DFT results

Ca₂AgZn (P4/mmm); r2SCAN+rVV10; unit-cell volume 97.04 Å³; number of formula units Z 1
BiMg₃O₅ (P1̄); r2SCAN+rVV10; unit cell volume (36 atoms) 405.0 Å³; volume per atom 11.25 Å³
Ag₂VO₃F (P2₁/c); r2SCAN; conventional cell volume (Z = 8) 728.0 Å³
HfZr₄Zn₅ (P4/mmm); r2SCAN; volume of the unit cell 182.0 Å³; number of formula units Z 1; volume per atom 18.20 Å³
Co2Pt2SiGe (P-6m2); PET-OMat-S (machine-learned potential); unit cell volume 80.70 Å³; number of formula units Z 1; volume per atom 13.45 Å³
α-SnO (P4/nmm); PBE+D3(BJ); volume of the unit cell 69.56 Å³; number of formula units Z 2
Ni₅Sn (Cmmm); r2SCAN; unit cell volume (12 atoms) 142.8 Å³
V₂MoSi (Ama2); SevenNet-0 (machine-learned potential); cell volume (Z = 4) 218.6 Å³
chalcopyrite AgGaS2 (I-42d); MACE-MPA-0 (machine-learned potential); unit cell volume (Z = 4) 355.5 Å³
ordered Sn₀.₆₂₅Ge₀.₃₇₅O (Cm); LDA; conventional cell volume (32 atoms) 494.9 Å³
Ca6La5InGa18O6S36 (P1); HSE06; volume of the conventional unit cell (Z = 1) 1579 Å³
MoReS4 (Cm); optB88-vdW; unit cell volume 218.8 Å³; number of atoms in the cell 12